First-principles data

Calculations on the 151Eu nuclear gamma resonance (NGR) spectrum of At3CsEu [Cmcm] with r2SCAN+rVV10 yield a chemical isomer shift of europium with respect to EuF3 of -13.5 mm/s, a nuclear quadrupole coupling constant of europium of 2.19 mm/s, a main component Vzz of the EFG tensor at Eu of 1.74 ×10²¹ V/m² and a (Vxx − Vyy)/Vzz at the Eu site of 0.30.
With r2SCAN+rVV10 shifted to the HSE06 gap, we obtain for K3PaPb2S6 [C2/m] a refractive index n (λ → ∞) of 2.36, an electronic part of the relative permittivity (εel) of 5.57, an optical constant n at 589 nm of 2.50, an optical anisotropy Δn in the long-wavelength limit of 0.221, a birefringence at a wavelength of 589 nm of 0.288 and an Abbe coefficient of 12.
With rVV10, we obtain for SnSeTe [P-3m1] (on the lattice of TiSeTe) a lowest optical phonon frequency at Γ (imaginary shown as negative) of 34.84 cm⁻¹.
Calculations on lithium substituting for calcium (Li_Ca) in Ca4GeN4 [P2_1/c] (4e (0.42, 0.24, 0.46)) with r2SCAN with HSE06 band edges yield a no. of unpaired electrons for defect charge +3 of 2, a no. of unpaired electrons for defect charge 0 of 1 and a no. of unpaired electrons for defect charge -1 of 0.00.
Calculations on orthorhombic osmium(VI) fluoride with r2SCAN+rVV10 yield a Curie–Weiss temperature of 35 K. Experimentally, OsF6 (Im-3m) has a Curie-Weiss temperature of -66 K (magnetic susceptibility).
Calculations on I-42d AgGaTe2(101) on Fm-3m KBr(100) with r2SCAN+rVV10 yield an interfacial work of separation of 0.190 J m⁻², a minimum distance across the interface d_min of 2.82 Å and a potential step due to the interface dipole of 0.630 eV.
Calculations on chlorine substituting for oxygen (Cl_O) in Li8Nb2O9 [P-1] (crystallographic site 2i, (x, y, z) = (0.42, 0.36, 0.06)) with r2SCAN with HSE06 band edges (remark: further charges may be stable) yield a (+1/0) CTL above the VBM of 3.95 eV.
Calculations on AcAg5S4 [P-1] with DFT-r2SCAN yield an average Bader volume of Ag of 22.6 Å3, an average Bader volume of Ac of 24.2 Å3 and an average Bader volume of S of 26.2 Å3.